Calculated properties

Q: What does r2SCAN+D3(BJ) give for a nanosheet of Bi$_{2}$ZnF$_{12}$ (space group P$\bar{1}$) (2 layers)?
A: The cleavage energy E$_{cl}$ is 0.3 J/m².